| crystal | space group | case | expt. | method | work function φ [eV] |
|---|---|---|---|---|---|
| rhombohedral CGaZr<sub>2</sub> (0001) | R-3m, #166 | Zr-terminated, with C beneath | - | r²SCAN | 4.51 |
| orthorhombic CSi<sub>2</sub>V<sub>4</sub> (010) | Pbam, #55 | V-terminated, with C beneath | - | r²SCAN | 3.39 |
| Ti4GeSi3 | P21/m | (100) surface | - | r²SCAN | 3.94 |
| Sc3In2Se6 | - | (010) film, about 12 Å thick (on the ordered crystal's own axes) | - | GGA-PBEsol | 4.98 |
| tetragonal AlPd<sub>5</sub>Si (100) | P4/mmm, #123 | Pd<sub>2</sub>Al-terminated, with Pd<sub>3</sub>Si beneath | - | r²SCAN | 4.42 |
| triclinic Ni<sub>5</sub>Pt<sub>6</sub> (12-2) | P1, #1 | Ni<sub>5</sub>Pt<sub>6</sub>-terminated, with Ni<sub>5</sub>Pt<sub>6</sub> beneath | - | r²SCAN | 5.18 |
| C15 W<sub>2</sub>Zr (311) | - | - | - | r²SCAN | 3.94 |
| orthorhombic P<sub>2</sub>Zr (210) | Pnma, #62 | Zr-terminated, with 2 P beneath | - | r²SCAN | 4.12 |
| epsilon1-Cu<sub>3</sub>Ge (001) | - | - | Cu3Ge (ε1 (orthorhombic), Pmmn): work function = 4.47 eV (film, epitaxial on c-plane sapphire, twinned, average over surface, KPFM) | r²SCAN | 4.63 |
| Ca5ZnPb3 | P63/mcm | (11-20) surface, 9.4 Å film | - | r²SCAN | 3.40 |
| orthorhombic AlCuNi (001) | Cmcm, #63 | 7.6 Å thick film | - | GGA-PBEsol | 4.80 |
| rhombohedral CuPd<sub>2</sub>Sn<sub>4</sub> (10-11) | R-3m, #166 | 3.7 Å thick film | - | r²SCAN | 4.41 |